The (100) face of zinc-blende CuCl (F-43m, no. 216) (a half-occupied layer of Cu termination above Cl, from the bulk band edges) was studied in HSE06, where its CBM depth below vacuum equals 3.36 eV.
The (010) surface of In2V2O7 (Cm) (ending in In over 2 O, from the bulk band edges) was studied in HSE06, where its CBM depth below vacuum equals 3.83 eV.
Within r2SCAN, the (100) face of orthorhombic Al₃O₃N (Pnma, no. 62) (a half-occupied layer of AlON termination above Al₂O₂, AlON and Al₂O₂, from the bulk band edges) is found to have a CBM depth below vacuum of 2.31 eV.
The (010) face of monoclinic LaInO₃ (P2₁/m, no. 11) (4.1 Å slab) was studied in HSE06, where its CBM depth below vacuum equals 2.18 eV.